Computed values

Within r2SCAN+rVV10, triclinic C15H16N2O5S (#2) is found to have a valence-band separation E_v1 − E_v2 of 0.00 eV.
Within DFT (r2SCAN), hexagonal CdK6O4 (#186) is found to have a valence-band separation E_v1 − E_v2 of 0.00 eV.